{"formula": "Sb2Te3", "sg": "P63mc", "case": "temperature: 600, bands: hse06, carriers: holes, doping: 19", "xc": "strained cells' stresses (r2SCAN+rVV10)", "P-wave modulus M as provided to AMSET [GPa]": 55}
{"formula": "Rb2CeI4Cl2", "sg": "C2/m", "xc": "r2SCAN+rVV10 shifted to the HSE06 gap", "computed absorption onset relative to the band gap [eV]": 0.27, "optical absorption edge at 10 μm⁻¹ (direct transitions only) [eV]": 2.35, "direct contribution to the absorption coefficient at 589 nm [per μm]": 0.93, "photovoltaic efficiency limit of a 0.5 μm film from direct optical transitions [%]": 17.7}
{"formula": "Y2O2CN2", "sg": "P-3m1", "case": "T/K = 600", "xc": "r²SCAN", "κ_L along a in a single 100 nm grain [W m-1 K-1]": 4.3, "b-axis lattice thermal conductivity of a single 100 nm grain [W m-1 K-1]": 4.3, "intragrain lattice thermal conductivity along c for a grain size of 100 nm [W m-1 K-1]": 2.9}
{"formula": "AuBiS2", "sg": "P1", "xc": "r2SCAN+rVV10", "ΔH_f [eV/atom]": -0.21}
{"formula": "ZnS", "sg": "P63/mmc", "xc": "OFR2", "median of the optical transition energies [eV]": 5.920}
{"formula": "SiCl3", "sg": "R-3", "case": "-0.8% equibiaxial strain in (0001)", "xc": "HSE06+D3", "computed energy gap [eV]": 6.40}
{"formula": "Ti3Te5", "sg": "P-1", "xc": "r2SCAN+rVV10", "electron occupation of the 3d subshell per titanium atom": 2.9, "mean energy of the filled titanium 3d states measured from the Fermi level [eV]": -2.26, "electron occupation of the 5s subshell per tellurium atom": 1.8, "mean energy of the filled tellurium 5s states measured from the Fermi level [eV]": -11.54, "electron occupation of the 5p subshell per tellurium atom": 4.4, "mean energy of the filled tellurium 5p states measured from the Fermi level [eV]": -3.19}
{"formula": "Zr2SeS2", "sg": "C2/c", "xc": "r²SCAN", "density of states at the Fermi energy [per eV per atom]": 0.48}
{"formula": "SrSbS2F", "sg": "P-1", "case": "Li-on-Sr substitution, 2i site at (0.23, 0.48, 0.11)", "xc": "r2SCAN+rVV10 with HSE06 band edges", "remark": "further charges may be stable", "emission linewidth at 300 K for electron capture by the 0 charge state [eV]": 0.47}
{"formula": "ZrMo3S8", "sg": "Imm2", "xc": "LDA", "computed energy gap [eV]": 0.00}
{"formula": "CrInLa3S7", "sg": "P1", "xc": "r²SCAN", "nearest-neighbour bond length d(In–S) [Å]": 2.40, "nearest-neighbour bond length d(Cr–S) [Å]": 2.46, "nearest-neighbour bond length d(La–S) [Å]": 2.88}
{"formula": "CuFeP2O8", "sg": "P21/m", "xc": "HSE06", "computed smallest direct band-gap energy E_g,dir [eV]": 1.25}
{"formula": "chalcopyrite GaCuSe2", "case": "Cu antisite on the Ga site", "xc": "r2SCAN with HSE06 band edges", "N_unpaired (q = -1)": 1, "N_unpaired (q = -2)": 0.00}
{"formula": "AgLa2LiTe4", "sg": "P-4", "case": "neutral missing Te atom, Te-rich conditions", "xc": "r2SCAN+rVV10", "defect formation energy [eV]": 3.31}
{"formula": "Np3LaNa4Se8", "sg": "R-3m", "xc": "r2SCAN+rVV10", "ΔH_f [eV/atom]": -1.80}
{"formula": "a-(Al2O3)0.434(TiO2)0.45(Sc2O3)0.116", "xc": "r2SCAN+rVV10", "remark": "a learned potential made the glass; this method failed its lab check; its conductivities tend to be low", "κ_AF at 300 K [W m-1 K-1]": 1.33, "thermal diffusivity at 300 K [mm²/s]": 0.523}
{"formula": "tetragonal MoMgSr2O6", "case": "(001) slab, Sr2O2 termination above MgMoO4, from the bulk band edges", "xc": "r²SCAN", "surface electron affinity χ [eV]": 2.17}
{"formula": "Al3Zr2Ge", "sg": "Pmm2", "xc": "N12", "average volume per atom [Å³/atom]": 17.9}
{"formula": "SmVO4", "sg": "I41/a", "case": "at 300 K", "xc": "r²SCAN", "κ_lat (a axis) [W m-1 K-1]": 7.2, "b-direction phonon thermal conductivity k_ph [W m-1 K-1]": 7.2, "κ_L along c [W m-1 K-1]": 5.8}
{"formula": "LaCO", "sg": "C2/m", "xc": "MACE-MPA-0+D3(BJ) (machine-learned potential)", "average volume per atom [Å³/atom]": 17.2}
{"formula": "V2NiS5", "sg": "Cmcm", "xc": "r2SCAN+rVV10", "electron occupation of the 3d subshell per nickel atom": 8.6, "mean energy of the filled nickel 3d states measured from the Fermi level [eV]": -2.64, "electron occupation of the 3d subshell per vanadium atom": 3.8, "mean energy of the filled vanadium 3d states measured from the Fermi level [eV]": -2.94, "electron occupation of the 3p subshell per sulfur atom": 4.4, "mean energy of the filled sulfur 3p states measured from the Fermi level [eV]": -3.60}
{"formula": "Ce2ONCl", "sg": "P3m1", "xc": "r²SCAN", "convex hull distance ΔE_hull [meV atom⁻¹]": 27, "crystal binding energy relative to isolated atoms [eV/atom]": 6.08, "density [g/cm3]": 5.72}
{"formula": "rhombohedral TiBaO3", "case": "Fe-on-Ba substitution", "xc": "r2SCAN with HSE06 band edges", "remark": "further charges may be stable", "E(+1/+2) - E_VBM [eV]": 1.35, "E_CBM - E(+1/+2) [eV]": 2.61, "E(0/+1) - E_VBM [eV]": 2.42, "E_CBM - E(0/+1) [eV]": 1.54}
{"formula": "RuMg2LiH7", "sg": "P63/mmc", "xc": "r²SCAN", "in-plane (ab) hole effective mass [m_0]": 6.4, "hole effective mass along the c axis [m_0]": 5.1}